First-principles data

Co$_{4}$FeMn$_{2}$Ni$_{5}$ [Pmm2] / DFT (PBEsol) / longest Ni–X distance (X = first-shell neighbor) 2.488 angstrom
chalcopyrite AlGaP$_{2}$, phosphorus-on-aluminum antisite defect, in the growth that favours it most / r²SCAN with HSE06 band edges / energy of defect formation with the Fermi level at the gap centre 1.66 eV